Simulation summary

## TaGaSeCl4 in C2
r2SCAN+rVV10 results
minimum distance from Cl to its nearest neighbors: 2.349 Å
longest Cl bond length in the first coordination shell: 2.364 Å